| Formula | Space group | Case | measured | Functional | Remark | Result |
|---|---|---|---|---|---|---|
| HfTiSe$_{4}$ | P-1, triclinic | - | - | rVV10 | - | volume per atom 24.1 Å³ per atom |
| K$_{2}$Tc$_{3}$S$_{6}$ | C2/c, monoclinic | - | - | r²SCAN shifted to the HSE06 gap | - | n(589 nm) at 10° from the a axis 3.52; refractive index (589 nm, 12° from c) 3.85; index of refraction along b at a wavelength of 589 nm 3.91 |
| Cu$_{2}$HgSiSe$_{4}$ | I-42m, tetragonal | (001) plane strained biaxially by -3% | - | HSE | without LO-TO splitting | highest phonon wavenumber at q = 0 (without LO–TO splitting) 440 cm⁻¹ |
| cubic perovskite barium zirconate | - | - | formation enthalpy = -1779.4 kJ/mol, or -3.6884 eV/atom | HSEsol | - | formation energy per atom -3.52 eV/atom |
| Rb$_{2}$GeSi$_{3}$O$_{9}$ | P6$_{3}$/m, hexagonal | - | - | r²SCAN | - | average Bader volume of Rb 23.7 Å³; average Bader volume of Ge 5.8 Å³; average Bader volume of Si 2.8 Å³; average Bader volume of O 15.0 Å³ |
| C$_{12}$H$_{10}$Cl$_{2}$HgN$_{2}$O$_{4}$ | P-1, triclinic | - | - | r²SCAN+D3(BJ) | - | d$_{max}$ from N to its first coordination shell 1.338 Å |
| CdZn$_{4}$S$_{3}$Te$_{2}$ | Imm2, orthorhombic | - | - | r²SCAN | - | formation energy per atom -0.74 eV/atom |
| CaAl2B2O7 | R32 | - | - | r²SCAN | without LO-TO splitting | highest phonon wavenumber at q = 0 (without LO–TO splitting) 1288 cm⁻¹ |
| La$_{2}$InAl$_{2}$ | P4/mbm, tetragonal | - | - | r²SCAN | - | bulk modulus 53 GPa |
| CaSc$_{2}$Ni | Pnma, orthorhombic | - | - | r²SCAN | - | largest site-resolved magnetic moment 0.06 μB; volume magnetization μ$_{0M}$ 0.02 T; absolute value of the spin polarization at E$_{F}$ 28 %; energy of the lowest non-ferromagnetic order relative to the ferromagnetic state 19 meV per magnetic atom |
| tetragonal yttrium dicarbide | - | (001) plane strained biaxially by +1% | - | GGA-PBEsol | - | lowest zone-centre optic mode frequency (negative when imaginary) 322.3 cm⁻¹ |
| RbNaFe$_{2}$Br$_{8}$ | C2/m, monoclinic | - | - | HSE | - | largest unsigned sphere-projected magnetic moment among iron sites 3.93 μB; largest unsigned sphere-projected magnetic moment among bromine sites 0.14 μB |